Simulation summary

crystal, space group, theory, span between the two doping limits [eV]
Sn2O3, Iba2, "derived from HSE06, and from the study of doping limits (r2SCAN+rVV10, against HSE06's band edges)", 2.50